* SbBr₃ (antimony(III) bromide) [R3̄]: PBE+D3(BJ) cell volume V (hexagonal axes) 808.4 Å³, number of formula units Z 6
* ZnCoO3 [C2/c]: HSE06 cell volume V 400.0 Å³, number of atoms in the cell 40
* GeO2 [P1]: HISS cell volume V (12 atoms) 238.0 Å³
* Pb6Se5S [C2/m]: r²SCAN+rVV10 cell volume V (24 atoms) 683.8 Å³
* ZrNiGa [P6̄2m]: r²SCAN cell volume V (9 atoms) 140.0 Å³
* AgRhS2 [R-3m]: PBEsol cell volume V (hexagonal axes, Z = 3) 225.5 Å³
* In₂GaPAs₂ [Cm]: r²SCAN+D3(BJ) cell volume V 303.6 Å³, number of atoms in the cell 12, volume per atom 25.30 Å³
* C₁₃H₁₀N₄Se₅ [C2]: rVV10 (remark: doubtful: the cells may differ in a second way, such as a distortion that only some of them made, so their differences needn't come from the stated change) cell volume V 806.2 Å³, number of formula units Z 2, volume per atom 12.60 Å³